{"compound": "Au₂Mn₂Ti", "space_group": "I4/mmm", "system": "double counting: fixed, kelvin: 600", "method": "PBEsol+DMFT at 600 K with a fixed double counting", "magnetic-ion contribution to the states at the poorer edge of the DMFT gap (0 if there is no gap or a wide band sets it) [%]": 0.0}
{"compound": "VPS3", "space_group": "R-3", "system": "double counting: following, kelvin: 600", "method": "PBEsol+DMFT at 600 K", "magnetic-ion contribution to the states at the poorer edge of the DMFT gap (0 if there is no gap or a wide band sets it) [%]": 57}
{"compound": "IrCr₃N", "space_group": "Pm3̄m", "system": "double counting: fixed, kelvin: 600", "method": "PBEsol+DMFT at 600 K with a fixed double counting", "magnetic-ion contribution to the states at the poorer edge of the DMFT gap (0 if there is no gap or a wide band sets it) [%]": 0.0}
{"compound": "K2MgCrF6", "space_group": "P4/mmm", "system": "double counting: following, kelvin: 600", "method": "PBEsol+DMFT at 600 K", "magnetic-ion contribution to the states at the poorer edge of the DMFT gap (0 if there is no gap or a wide band sets it) [%]": 92}
{"compound": "CoMgB₂O₅", "space_group": "P1̄", "system": "double counting: following, kelvin: 600", "method": "PBEsol+DMFT at 600 K", "magnetic-ion contribution to the states at the poorer edge of the DMFT gap (0 if there is no gap or a wide band sets it) [%]": 77, "DMFT lasting moment m averaged over the Co sites [μ_B]": 2.9}
{"compound": "Co₃MnN", "space_group": "Pm3̄m", "system": "double counting: fixed, kelvin: 1200", "method": "PBEsol+DMFT at 1200 K with a fixed double counting", "magnetic-ion contribution to the states at the poorer edge of the DMFT gap (0 if there is no gap or a wide band sets it) [%]": 0.0}
{"compound": "Ti₂CsTe₃", "space_group": "P4/mmm", "system": "double counting: fixed, kelvin: 600", "method": "PBEsol+DMFT at 600 K with a fixed double counting", "magnetic-ion contribution to the states at the poorer edge of the DMFT gap (0 if there is no gap or a wide band sets it) [%]": 0.0}
{"compound": "VO", "space_group": "R3m", "system": "double counting: following, kelvin: 600", "method": "PBEsol+DMFT at 600 K", "magnetic-ion contribution to the states at the poorer edge of the DMFT gap (0 if there is no gap or a wide band sets it) [%]": 93}